RhRu₄FeTi₂B₂(110) surface (space group P4/mbm), slab: large / r2SCAN meta-GGA / ΔE_H₂O* (r2SCAN) -1.23 eV / ΔE_NH₃* (r2SCAN) -1.33 eV / ΔEad(H₂O) − ΔEad(NH₃) from DFT with r²SCAN 0.101 eV